First-principles data

Q: What does PET-OMAD-S (machine-learned potential) give for InAlSb2 (Pmn21)?
A: The conventional cell volume is 253.3 Å³, the number of formula units Z is 2 and the volume per atom is 31.67 Å³.

Q: What does r²SCAN give for Ag7 Rb2 (P-3m1)?
A: The unit cell volume is 212.2 Å³ and the number of atoms in the cell is 9.

Q: What does PET-MAD-S 1.6 (machine-learned potential) give for Au1 Hf5 (C2/m)?
A: The cell volume (Z = 2) is 255.1 Å³.

Task: estimate the PET-OMat-S (machine-learned potential) result for Os4Al3Si (P4/mmm).
Answer: conventional cell volume (8 atoms) 108.2 Å³ and volume per atom 13.53 Å³